r2SCAN+rVV10 predicts that MgZrSb2 (P-3m1, no. 164) has an absolute value of the nuclear quadrupole coupling constant of zirconium of 18.5 MHz, a highest nuclear quadrupole resonance frequency of zirconium of 5.55 MHz, a Vzz at the Sb nucleus of -2.68 ×10²¹ V/m², a Sb quadrupolar asymmetry parameter ηQ of 0.00, an absolute value of the nuclear quadrupole coupling constant of antimony of 35.2 MHz and a highest nuclear quadrupole resonance frequency of antimony of 10.6 MHz.
r²SCAN gives LaIrSiN (P4/nmm, no. 129) a rigidity modulus of 94.3 GPa, an elastic modulus of 240 GPa, a negative ratio of transverse to axial strain of 0.27, a calculated density of 9.35 g/cm^3, an inverse volume compressibility of 174 GPa and an A^U of 0.13.